First-principles data

TiMo3Fe8 [#156]
functional: r2SCAN meta-GGA
mean atomic volume: 13.1 Å^3/atom